{"compound": "SnNaN", "space_group": "P6_3mc", "method": "PET-OMat-S+D3(BJ) (machine-learned potential)", "volume of the conventional unit cell [Å³]": 103.7, "number of atoms in the cell": 6, "volume per atom [Å³]": 17.28}
{"compound": "Na3Mg2In3", "space_group": "R-3m", "method": "r2SCAN+rVV10", "unit-cell volume (hexagonal axes, 48 atoms) [Å³]": 1148}